C₁₃H₁₀F₂N₂O₃ [P-1, #2] by r2SCAN+rVV10 -> conventional cell volume (60 atoms) 582.6 Å³
GaAs by DFT-LDA -> volume of the unit cell (8 atoms) 177.7 Å³, volume per atom 22.21 Å³
Ga₂B₂As₃Sb [R3m, #160] by DFT (PBEsol) -> volume of the unit cell (hexagonal axes) 458.0 Å³, number of atoms in the cell 24
Co₃OF₅ [P2₁/m, #11] by r2SCAN meta-GGA -> unit cell volume (Z = 2) 196.9 Å³
SnPb₇Se₈ [Fm-3m, #225] by r2SCAN meta-GGA -> conventional cell volume 1870 Å³, number of formula units Z 4
PdMg₂H₄ [C2/c, #15] by r2SCAN meta-GGA -> unit-cell volume 608.2 Å³, number of formula units Z 8
CaLa9Sn2 [P4/mmm] by r2SCAN meta-GGA -> volume of the unit cell (Z = 1) 413.0 Å³
AgMn₃O₆ [Cc, #9] by PBE+U -> unit-cell volume (40 atoms) 552.4 Å³